Computed values

Q: What does DFT (PBE) give for anhydrous beryllium sulfate (BeSO4) in P3121, no. 152?
A: The unit cell volume is 201.4 Å³ and the number of formula units Z is 3.

Q: What does DFT (PBEsol) give for ScInAl2N4 in P-4m2, no. 115?
A: The unit cell volume is 100.3 Å³ and the number of formula units Z is 1.

Task: estimate the PET-MAD-S 1.6 (machine-learned potential) result for W2MoO9 in P4/mmm, no. 123.
Answer: cell volume V 163.8 Å³ and number of atoms in the cell 12

Task: estimate the r2SCAN meta-GGA result for BaY2S3 in P-3m1, no. 164.
Answer: unit cell volume (Z = 1) 145.2 Å³

Q: What does DFT (PBEsol) give for BaSr5SSe3Te2 in Cm, no. 8?
A: The conventional cell volume (Z = 2) is 770.9 Å³ and the volume per atom is 32.12 Å³.

Q: What does r2SCAN+rVV10 give for Tl8Al4Si2Te3Se11 in P1, no. 1?
A: The volume of the conventional unit cell is 828.8 Å³ and the number of formula units Z is 1.

Task: estimate the DFT (PBEsol) result for PdNiTe2Se2 in P2/m, no. 10.
Answer: volume of the unit cell (Z = 1) 122.8 Å³

Task: estimate the r2SCAN meta-GGA result for BeAg2GeTe3Se in P1, no. 1.
Answer: unit-cell volume 217.7 Å³, number of atoms in the cell 8 and volume per atom 27.22 Å³

Q: What does r2SCAN meta-GGA give for TiGaSi in Cmcm?
A: The cell volume is 179.3 Å³ and the number of formula units Z is 4.

Q: What does r2SCAN+rVV10 give for Ir2C in Pnnm, no. 58?
A: The volume of the unit cell (6 atoms) is 71.78 Å³.

Task: estimate the BLYP result for CsLiOsO4 in I-4, no. 82.
Answer: volume of the unit cell (14 atoms) 326.8 Å³

Q: What does vdW-DF-C09 give for ordered Cd0.5Zn0.5Te in Cm, no. 8?
A: The cell volume V (16 atoms) is 493.4 Å³.

Task: estimate the r2SCAN meta-GGA result for MnTiN2 in P4/mmm, no. 123.
Answer: cell volume V (Z = 1) 37.52 Å³

Task: estimate the vdW-DF3-opt2 result for ordered GaAs0.8Sb0.2 in I-4m2, no. 119.
Answer: unit cell volume 487.5 Å³, number of atoms in the cell 20 and volume per atom 24.38 Å³

Task: estimate the AM05 result for cubic Laves phase Au2Pb.
Answer: volume of the unit cell (24 atoms) 502.3 Å³

Q: What does r2SCAN meta-GGA give for Ca3Cu2N3 in I4/mmm, no. 139?
A: The volume of the conventional unit cell (16 atoms) is 245.3 Å³.

Q: What does SevenNet-l3i5 (machine-learned potential) give for Li2NbBiO6 in R3?
A: The unit-cell volume (hexagonal axes) is 371.8 Å³, the number of formula units Z is 3 and the volume per atom is 12.39 Å³.

Q: What does PET-OMAD-S (machine-learned potential) give for sodium auride (NaAu) in Cmcm, no. 63?
A: The cell volume V is 158.1 Å³, the number of formula units Z is 4 and the volume per atom is 19.77 Å³.

Task: estimate the r2SCAN+rVV10 result for SrYAgS3 in Cmcm, no. 63.
Answer: volume of the unit cell 544.3 Å³ and number of formula units Z 4

Task: estimate the r2SCAN+U+rVV10 result for Ni7O8 in Fm-3m, no. 225.
Answer: cell volume V 565.8 Å³ and number of atoms in the cell 60

Q: What does r2SCAN meta-GGA give for Ca2Mn2Ge2C in C2/m, no. 12 (remark: doubtful: the run may have ended in a false, metastable or unconverged electronic or spin state)?
A: The cell volume (Z = 2) is 247.3 Å³.

Q: What does Hartree-Fock give for arsenious oxide (As2O3) in P31c, no. 159?
A: The cell volume is 362.5 Å³ and the number of atoms in the cell is 20.

Q: What does DFT (PBE) give for CsLaSeTe in Pmm2, no. 25?
A: The unit cell volume (4 atoms) is 215.5 Å³.

Q: What does MACE-MPA-0 (machine-learned potential) give for CoCuAl in Imma, no. 74?
A: The unit cell volume is 154.5 Å³ and the number of formula units Z is 4.

Task: estimate the r2SCAN meta-GGA result for Rb2GaF5 in P4/mmm, no. 123.
Answer: unit cell volume 149.8 Å³ and number of atoms in the cell 8

Task: estimate the LAK result for C14 HfMn2.
Answer: unit cell volume 207.2 Å³ and number of atoms in the cell 12

Q: What does DFT (PBEsol) give for BaPbZr2O6 in I4mm, no. 107?
A: The cell volume (Z = 2) is 292.3 Å³.

Q: What does r2SCAN+U give for Rb2MoCl2F4 in C2/m, no. 12?
A: The cell volume (Z = 2) is 391.5 Å³.

Task: estimate the r2SCAN meta-GGA result for VW in Fd-3m.
Answer: unit cell volume 233.1 Å³, number of atoms in the cell 16 and volume per atom 14.57 Å³

Task: estimate the HSE06 hybrid DFT result for ZnTl2SiSe4 in I-42m.
Answer: cell volume V 426.2 Å³ and number of atoms in the cell 16

Task: estimate the DFT (PBEsol) result for PbCd2Se3 in P-3m1, no. 164.
Answer: conventional cell volume (Z = 1) 144.6 Å³

Q: What does DFT (PBE) give for cobaltous oxide (CoO) in R-3m, no. 166 (remark: doubtful: this method may have relaxed the cell to another structure than the given one)?
A: The cell volume V (hexagonal axes, Z = 3) is 55.30 Å³ and the volume per atom is 9.216 Å³.